In the lab, CaMnO3 (perovskite, Pnma) shows an ordered moment of 2.7 μB (for Mn, 97% of Mn as Mn4+). When CaMnO3 in Cmcm, No. 63 is calculated with r²SCAN+U, the maximum local magnetic moment is 2.64 μB, the spontaneous magnetization is 0.68 T and the energy by which FM order is favored over the best competing order is 1 meV per magnetic atom.

When cubic perovskite SrFeO3 in Pm-3m, No. 221 (biaxially strained by -1.5% in the (110) plane) is calculated with PBEsol, the wavenumber of the lowest-lying optical phonon at the Brillouin zone centre (negative if imaginary) is 161.1 cm^-1.

We ran r²SCAN+rVV10 on the Tl (0001)/S-terminated Ti2SC (0001) interface and found that its separation work is 1.09 J/m², its interfacial work of adhesion (bounded above by 2γ of the metal) is 0.938 J/m², its contact angle θ is 0 degrees and its interface spacing is 2.55 Å.

When Cr4ZnGeC2 in P-6m2 is calculated with r2SCAN, the Cr 3d partial density of states at the Fermi level per eV per Cr atom is 0.64, the Zn 3d partial density of states at the Fermi level per eV per Zn atom is 0.008, the Ge 4s partial density of states at the Fermi level per eV per Ge atom is 0.042, the Ge 4p partial density of states at the Fermi level per eV per Ge atom is 0.41 and the C 2p partial density of states at the Fermi level per eV per C atom is 0.088.

In the lab, Cr3Se4 (C2/m) shows an ordered moment of 4 μB (for Cr, 4.2 K, Cr I site). We ran HSE06 on Cr3Se4 in P-1, No. 2 and found that its maximum atom-resolved spin moment is 3.436 μB.

When FeIn2TeSe3 in P1 (at 600 K) is calculated with r²SCAN+rVV10, the phonon frequency at which cumulative κ_lat reaches 50% of the total is 29 cm^-1 and the phonon frequency at which cumulative κ_lat reaches 90% of the total is 56 cm^-1.

When CrIr3 in Pm-3m, No. 221 is calculated with r2SCAN, the average vacancy-set energy is 2.62 eV.

When a film of P63/mmc Hf3Al3C5 (0001) on Pnnm FeSe2 (010) is calculated with r²SCAN+rVV10 (remark: this method failed a lab check: work of separation), the ideal work of separation (W_sep) is 2.03 J/m².

We ran PBEsol+SOC on CaSn in Cmcm, No. 63 and found that its plasma frequency along the a axis is 3.2 eV, its b-axis plasma energy is 2.5 eV and its ħω_p,c is 3.5 eV.

When Ba3PdP4 in Immm, No. 71 is calculated with r²SCAN+rVV10, the small-sphere absorption in water over the 400–700 nm range is 12 μm²/μm³ and the small-sphere absorption in water over the 700–1350 nm range is 3.9 μm²/μm³.

When Ba3Ca2Au4 in C2/m is calculated with r2SCAN, the visible transmittance T_vis at a film thickness of 10 nm is 59 %, the hyperbolic bandwidth is 0.00 eV and the average interband ε₂ between 800 and 2500 nm is 36.

We ran r²SCAN+rVV10 on C17H17I2N2P in P-1 and found that its formation enthalpy is 0.0 eV atom⁻¹.

We ran HSE06 on the B_C defect in Al5C3N in P63/mmc, No. 194 (2a site at (0, 0, 0)) (remark: further charges may be stable) and found that its (0/−) thermodynamic transition level above the valence band edge is 0.40 eV and its (0/−) thermodynamic transition level below the conduction band edge is 1.91 eV.

When Ca2TiIr3Ge4 in P-4m2, No. 115 is calculated with r2SCAN, the N(EF) with SOC is 0.56 per eV per atom.

We ran r2SCAN on KTm2Cu3Se5 in Cmcm, No. 63 and found that its n(K 3p) per atom summed over filled states is 6.0, its potassium 3p band centre (filled states only, valence band top at zero) is -14.31 eV, its n(Tm 5d) per atom summed over filled states is 2.0, its n(Cu 3d) per atom summed over filled states is 9.8, its copper 3d band centre (filled states only, valence band top at zero) is -2.11 eV and its n(Se 4p) per atom summed over filled states is 4.8.

When TaW3SSe7 in P3m1, No. 156 is calculated with r²SCAN+SOC, the average DOS within approximately ±0.4 eV of the Fermi level is 0.193 states/eV per atom.